Computed values

r²SCAN predicts that tetragonal ZnIr3 [I4/mmm] has a calculated SOC-corrected band gap of 0.00 eV.
HSE06 predicts that monoclinic TaMgNdCaO6 [Pc] has an average volume per atom of 12.1 Å^3/atom.
r²SCAN predicts that Cr2RuIr5 [Amm2] has a Ru quadrupolar asymmetry parameter η_Q of 0.94, an unsigned quadrupole coupling constant (QCC) of Ru of 21.4 MHz and a highest NQR transition frequency for Ru of 5.72 MHz.
r²SCAN predicts that Zr2CoAs [Amm2] has a Zr 4d electron count per atom (filled states) of 3.1, a zirconium 4d band centre (filled states only, Fermi level at zero) of -2.33 eV, a Co 3d electron count per atom (filled states) of 7.7, a cobalt 3d band centre (filled states only, Fermi level at zero) of -2.40 eV, an As 4s electron count per atom (filled states) of 1.5 and an arsenic 4s band centre (filled states only, Fermi level at zero) of -12.27 eV.
r²SCAN predicts that Sc7Hf [Fm-3m] has an unscreened Drude plasma frequency ħω_p of 2.82 eV, a lowest plasmon excitation energy of 7.61 eV, a localized surface plasmon resonance quality factor −ε_1/ε_2 at 633 nm of 0.37, a solar absorptivity of the opaque material of 43 %, a luminous transmittance of a 10 nm thick film of 38 % and a ⟨ε_2^inter⟩ (800–2500 nm) of 31.
optB88-vdW gives the (101) facet of tetragonal HfSb2 [I4/mcm] (film thickness 11.3 Å) an electronic DOS in a window of about ±0.2 eV centered on the Fermi energy of 0.416 states/eV per atom.
r²SCAN predicts that monoclinic Y6C3Se2 [C2/m] has a density of states at the Fermi level of 0.34 per eV per atom.
r²SCAN predicts that tetragonal GaHf4P [I422] has an average volume per atom of 18.5 Å^3/atom.
r²SCAN with HSE06 band edges predicts that chlorine replacing oxygen in monoclinic NbAlO4 (Wyckoff position 4i (0.37, 0, 0.81)) (remark: further charges may be stable) has a zero-phonon line for hole capture in charge state 0 of 3.58 eV, a Franck–Condon relaxation energy on hole trapping by the 0 charge state of 0.93 eV, a mean phonon energy ħω for hole capture at q = 0 of 86 meV, a Huang–Rhys factor (lower bound) for hole capture in the 0 charge state of 10.8, a classical barrier for nonradiative hole capture in charge state 0 of 1.89 eV and a peak photon energy emitted if hole capture by the 0 charge state is radiative of 2.65 eV.
r²SCAN+rVV10 and r²SCAN predicts that orthorhombic ZnCdTeSe [I212121] has a most intense Raman peak of 58 cm-1, an integrated intensity of the strongest Raman line as a percentage of the total of 34, a scattering efficiency of the most intense Raman band of 390 ×10⁻⁹ per cm per sr, a Raman efficiency (total) of 1200 ×10⁻⁹ per cm per sr and an average electronic permittivity ε_el of 7.19.
PBEsol predicts that orthorhombic In2SrO4 [Pnma] (uniaxial strain ε = +1.2% along [001]) (remark: without LO-TO splitting) has an ω_max(Γ) of 573 cm-1.
PBEsol predicts that tetragonal BiGd4SbN4 [P4/mmm] has a density ρ of 8.221 g/cm^3, a mean NN distance of 2.500 Å, an a-axis length of 3.950 Å, a c-axis lattice parameter of 13.15 Å and a mean bond length between the N site and its 4 nearest neighbours of 2.229 Å.
r²SCAN gives monoclinic GaInAu6Ba2 [C2/m] a ratio of absorption cross-section to particle volume for a small sphere suspended in water at wavelengths of 400 to 700 nm of 28 μm²/μm³ and a ratio of absorption cross-section to particle volume for a small sphere suspended in water at wavelengths of 700 to 1350 nm of 5.2 μm²/μm³.
r²SCAN gives CaCu9In2 [R-3m] an unscreened Drude plasma frequency ħω_p of 4.97 eV, a lowest principal unscreened plasma frequency of 4.57 eV, a lowest plasmon excitation energy of 11.15 eV, a localized surface plasmon resonance quality factor −ε_1/ε_2 at 633 nm of 0.96, a solar absorptivity of the opaque material of 25 % and a luminous transmittance of a 10 nm thick film of 28 %.
SG4 predicts that tetragonal MgGeAs2 [I-42d] has a m_e* of 0.07 m₀.
r²SCAN gives tetragonal Zn4YBa3 [P4/mmm] a Ba-5d N(E_F) per eV per Ba atom of 0.75, an Y-4d N(E_F) per eV per Y atom of 1.05 and a Zn-3d N(E_F) per eV per Zn atom of 0.007.
r²SCAN+rVV10 gives cubic Sc2O3 (non-spin-polarized) a density ρ of 3.88 g/cm^3 and a cohesive energy per atom of 7.31 eV atom⁻¹. When Sc2O3 (Ia-3) is measured, the cohesive energy is 7.07 eV per atom (heats of formation). When Sc2O3 (body-centred cubic, Ia-3) is measured, the density is 3.864 g/cm³.
r²SCAN gives monoclinic Ga3Rh2Sr4 [C2/m] a Sr-4d N(E_F) per eV per Sr atom of 0.49, a Rh-4d N(E_F) per eV per Rh atom of 0.40, a Ga-4s N(E_F) per eV per Ga atom of 0.039 and a Ga-4p N(E_F) per eV per Ga atom of 0.44.
r²SCAN+SOC predicts that arsenic replacing antimony in tetragonal Sc4Ge2Sb [I-42d] (sublattice concentration 1/4) has an electronic DOS in a window of about ±0.4 eV centered on the Fermi energy of 0.731 states/eV per atom.
r²SCAN gives ScPd6Al5 [Cmmm] an interband imaginary permittivity ε″ at 3 eV of 8.8 and an interband imaginary permittivity ε″ at 5 eV of 7.6.
r²SCAN+D3(BJ) gives trigonal Ge3SeS5 [P3m1] a lowest optical-branch frequency at the BZ center (negative for an imaginary mode) of 23.43 cm-1.
HSE06 predicts that the (10-10) facet of hexagonal RhTiAs [P-62m] (film thickness 11.1 Å) has a calculated band-gap energy of 0.00 eV.
r²SCAN predicts that tetragonal HoGdLi2F8 [I-4] has an average volume per atom of 12.0 Å^3/atom.
r²SCAN predicts that monoclinic TaTiS3 [P21/m] has an elastic stiffness C44 of 73.0 GPa, an elastic stiffness C55 of 55.3 GPa, an elastic stiffness C66 of 51.0 GPa, an elastic stiffness C15 of -0.6 GPa, an elastic stiffness C25 of 3.8 GPa and an elastic stiffness C35 of 28.6 GPa.